r2SCAN gives the (100) face of Li2SrSiS4 [I-42m] a specific surface energy of 0.5 J/m^2.

r2SCAN gives the (301) face of LiHgAsO4 [I-4] a specific surface energy of 0.4 J/m^2.

LDA gives the (10-10) surface of CoIn8 [P-62m] (13.5 Å film) (remark: doubtful: it includes the strain energy of another functional's geometry) a specific surface energy of 0.7 J/m^2.

r2SCAN predicts that the (100) face of Cu2ZnSiSe2S2 [C2] (top layer half a plane of Cu, then SeS) has a specific surface energy of 0.4 J/m^2.

r2SCAN predicts that the (11-20) face of BaMnWO6 [P312] (film thickness 5.1 Å) has a specific surface energy of 0.7 J/m^2.

r2SCAN+rVV10 predicts that the (01-2) face of C12H12Br2N2Zn [P-1] (top layer Br, then H) has a specific surface energy of 0.1 J/m^2.

r2SCAN gives the (110) face of ordered Mg0.75Zn0.25S [P-43m] a specific surface energy of 0.6 J/m^2.

r2SCAN gives the (0001) face of CsTi2SbO6 [P63] (remark: may be polar) a specific surface energy of 0.2 J/m^2.

PBEsol gives the (110) surface of LiScRhSb [F-43m] a specific surface energy of 1.2 J/m^2.

r2SCAN predicts that the (111) face of CaAu4Zn2 [I4/mmm] (remark: perhaps lowered by a distortion) has a specific surface energy of 0.9 J/m^2.

r2SCAN+rVV10 predicts that the (100) face of PtSe4 [P21/c] has a specific surface energy of 0.2 J/m^2.

r2SCAN predicts that the (100) face of SrVN2 [P21/c] (top layer Sr, then N) has a specific surface energy of 0.7 J/m^2.

r2SCAN predicts that the (310) face of half-Heusler MnAuSn has a specific surface energy of 1.1 J/m^2.

r2SCAN gives the (301) face of MnFeB [Fmmm] a specific surface energy of 2.5 J/m^2.

PET-MAD-S 1.6 (machine-learned potential) predicts that the (010) face of Ag4CuIn [Amm2] (film thickness 8.8 Å) has a specific surface energy of 0.9 J/m^2.

HSE06 predicts that the (001) face of K2TiBr4I2 [C2/m] (film thickness 18.7 Å) has a specific surface energy of 0.0 J/m^2.

r2SCAN gives the (211) face of Ti3Al3C [Fd-3m] a specific surface energy of 1.8 J/m^2.

r2SCAN predicts that the (010) face of NdNiGa2 [Cmmm] (top layer Ga, then Nd) has a specific surface energy of 1.6 J/m^2.

r2SCAN+rVV10 predicts that the (110) face of KTl(CN)4 [I41/a] has a specific surface energy of 0.2 J/m^2.

r2SCAN+rVV10 gives the (10-1) face of As2O5 [C2/c] a specific surface energy of 1.1 J/m^2.

r2SCAN+SOC gives the (11-20) surface of Nb4B2SnAs [P-6m2] (6.6 Å film) (remark: doubtful: it includes the strain energy of another functional's geometry) a specific surface energy of 2.6 J/m^2.

r2SCAN+rVV10 predicts that the (0001) face of C [P63/mmc] (top layer C, then C and C) has a specific surface energy of 0.2 J/m^2. In experiments on C (graphite, P63/mmc), the surface energy is 0.11 J/m² ((0001) face, basal plane, approximate).

r2SCAN+rVV10 predicts that the (42-3) surface of TlSeS [C2] has a specific surface energy of 0.3 J/m^2.

r2SCAN gives the (121) face of BaPd5Sb4 [P4/n] (remark: perhaps lowered by a distortion) a specific surface energy of 0.6 J/m^2.